DFT results

orthorhombic EuTm₂O₄ (space group Pnma)
functional: r²SCAN
shear modulus: 75 GPa
Young modulus: 190 GPa

ilmenite-type CdGeO₃
functional: r²SCAN
shear modulus: 61 GPa
Young modulus: 163 GPa

LiWF6 (space group P-1)
functional: r2SCAN+U
shear modulus: 18.3 GPa
Young modulus: 40.0 GPa
Poisson ratio: 0.09
D_calc: 4.92 g/cc
bulk modulus: 13.8 GPa
universal anisotropy index (5G_V/G_R + K_V/K_R − 6): 1.3

orthorhombic Cu₂ZrSi (space group Cmcm)
functional: r²SCAN
shear modulus: 66.9 GPa
Young modulus: 175 GPa
Poisson ratio: 0.31
D_calc: 7.05 g/cc
bulk modulus: 154 GPa
universal anisotropy index (5G_V/G_R + K_V/K_R − 6): 1.5